Simulation summary

Compound, Symmetry, Case, Functional, Remark, Result, lab value
amorphous HfO2, -, "Be on Hf's site, mean over sites", hybrid DFT (HSE06), this method failed its lab check; a learned potential made the glass, transition level above valence band (0/-1) 2.45 eV; transition level below conduction band (0/-1) 3.17 eV; transition level above valence band (-1/-2) 1.33 eV; transition level below conduction band (-1/-2) 4.29 eV; transition level above valence band (0/-2) 1.89 eV; transition level below conduction band (0/-2) 3.73 eV, -
quartz (silicon dioxide), No. 154, Sn-for-Si substitution complexed with a S-for-O substitution (Sn(Si)–S(O)), hybrid DFT (HSE06), -, transition level above valence band (+1/0) 1.34 eV; transition level below conduction band (+1/0) 6.44 eV, -
Sn2MgO5, No. 63, native Sn interstitial (Sn(i)), hybrid DFT (HSE06), further charges may be stable, transition level above valence band (+2/+1) 3.41 eV; transition level below conduction band (+2/+1) 0.19 eV; transition level above valence band (+1/0) 3.55 eV; transition level below conduction band (+1/0) 0.05 eV, -
ordered GeSe0.5S0.5, No. 26, "As-for-Ge substitution (As(Ge)), site 2b at 0.5 0.36 0.25", r2SCAN+rVV10 with HSE06 band edges, further charges may be stable, transition level above valence band (+1/-1) 0.96 eV; transition level below conduction band (+1/-1) 0.59 eV, -
monoclinic zirconium oxide, No. 14, La-for-Zr substitution complexed with a F-for-O substitution (La(Zr)–F(O)), PBE0, at or just beyond a band edge in HSE06, transition level above valence band (0/-2) 5.66 eV; transition level below conduction band (0/-2) 0.31 eV, -
SnHgAg2Te3S, No. 8, La-for-Hg substitution (La(Hg)), r2SCAN+rVV10 with HSE06 band edges, -, transition level above valence band (+1/0) 0.55 eV; transition level below conduction band (+1/0) 0.01 eV, -
orthorhombic TiLa2O5, -, "missing O atom (v(O)), site 4c at 0.26 0.25 0.38", DD-RSH-CAM, further charges may be stable, transition level above valence band (+2/0) 5.08 eV; transition level below conduction band (+2/0) 1.69 eV, -
wurtzite zinc(II) oxide, No. 186, N-for-O substitution (N(O)), PBE0, -, transition level above valence band (0/-1) 1.76 eV, "ZnO (P63mc): defect level above the valence band = 1.45 eV (single crystal, for N, deep acceptor, N on O site, charge transition level, excitation photoluminescence)"
InCuGeSe4, No. 82, missing Se atom (v(Se)), DD-RSH-CAM, -, transition level above valence band (+2/0) 0.33 eV; transition level below conduction band (+2/0) 1.86 eV; transition level above valence band (0/-1) 1.87 eV; transition level below conduction band (0/-1) 0.32 eV; transition level above valence band (-1/-2) 1.95 eV; transition level below conduction band (-1/-2) 0.24 eV, -
orthorhombic perovskite strontium stannate, No. 62, La-for-Sr substitution (La(Sr)), hybrid DFT (HSE06), further charges may be stable, transition level above valence band (+1/0) 3.51 eV; transition level below conduction band (+1/0) 0.02 eV, -
disilicon dinitride oxide, No. 36, P-for-Si substitution (P(Si)), DFT (r2SCAN), some electrons of P_Si(-3) may be the host's own, transition level above valence band (-1/-3) 5.29 eV, -
SbAs3Se6, No. 11, As-on-Sb antisite (As(Sb)), r2SCAN+rVV10 with HSE06 band edges, further charges may be stable, transition level above valence band (0/-2) 0.88 eV; transition level below conduction band (0/-2) 0.07 eV, -
tetradymite (Bi2Te2S), No. 166, N-for-Te substitution (N(Te)), hybrid DFT (HSE06), -, transition level above valence band (0/-1) 0.00 eV; transition level below conduction band (0/-1) 0.78 eV, -
ordered Hf0.5Zr0.5O2, No. 65, native Zr interstitial (Zr(i)), hybrid DFT (HSE06), further charges may be stable, transition level above valence band (+4/+3) 3.64 eV; transition level below conduction band (+4/+3) 1.67 eV; transition level above valence band (+3/+2) 3.67 eV; transition level below conduction band (+3/+2) 1.63 eV; transition level above valence band (+2/0) 4.48 eV; transition level below conduction band (+2/0) 0.82 eV, -
Al2InAs3, No. 9, "missing Al atom (v(Al)), site 4a at 0.0 0.25 0.5", hybrid DFT (HSE06), further charges may be stable, transition level above valence band (+1/-2) 1.04 eV; transition level below conduction band (+1/-2) 1.00 eV; transition level above valence band (-2/-3) 1.15 eV; transition level below conduction band (-2/-3) 0.89 eV, -
α-aluminium oxide, -, Zr-for-Al substitution complexed with a Zn-for-Al substitution (Zr(Al)–Zn(Al)), PBE0, Zn_Al–Zr_Al(-3) has rearranged away from the named sites; some electrons of Zn_Al–Zr_Al(-3) may be the host's own, transition level above valence band (-1/-3) 8.28 eV, -